Calculated properties

CaPt2GaGe in P4/nmm
functional: r²SCAN
dNN(Pt–Ge): 2.45 Å
dNN(Pt–Ga): 2.55 Å
dNN(Ca–Pt): 3.20 Å

NiAgZn6 in P4/mmm
functional: r²SCAN
dNN(Ni–Zn): 2.59 Å
NN Zn–Zn separation: 2.59 Å
dNN(Ag–Zn): 2.68 Å

C2H5ClZn in Pbca
functional: r²SCAN+rVV10
dNN(C–H): 1.09 Å
dNN(Zn–C): 1.94 Å
dNN(Zn–Cl): 2.32 Å

Fe4PdPt in F-43m
functional: r²SCAN
NN Fe–Fe separation: 2.39 Å
dNN(Fe–Pd): 2.81 Å
dNN(Fe–Pt): 2.81 Å

Li3Ce2US6 in C2/m
functional: r²SCAN
dNN(Li–S): 2.75 Å
dNN(U–S): 2.81 Å
dNN(Ce–S): 2.85 Å

α-Ce2S3 in Pnma
functional: r²SCAN
dNN(Ce–S): 2.84 Å

Sc5Ga2Sb2 in Cmce
functional: r²SCAN
NN Ga–Ga separation: 2.68 Å
dNN(Sc–Ga): 2.84 Å
dNN(Sc–Sb): 2.97 Å

MnIn5I7 in Cm
functional: r²SCAN+U+rVV10
dNN(Mn–I): 2.72 Å
dNN(In–I): 3.19 Å